First-principles data

| Compound | Symmetry | Theory | Isotropic Migdal–Eliashberg critical temperature [K] |
|---|---|---|---|
| Ag3Hg | #194 | isotropic Eliashberg theory in r2SCAN | 0.0 |
| Tb3Tm | #139 | isotropic Eliashberg theory in r2SCAN | 3.4 |